Computed values

r²SCAN+D3(BJ) gives Ti6Al2O (P-3m1) a volume of the unit cell of 132.5 Å³, a number of atoms in the cell of 9 and a volume per atom of 14.73 Å³. r2SCAN gives CaLa2Ag2Al7 (R3m) a unit cell volume (hexagonal axes, Z = 3) of 749.5 Å³ and a volume per atom of 20.82 Å³.